First-principles data

Sc2GaAlO6 (space group R3); DFT-LDA; unit cell volume (hexagonal axes): 297.7 Å³; number of formula units Z: 3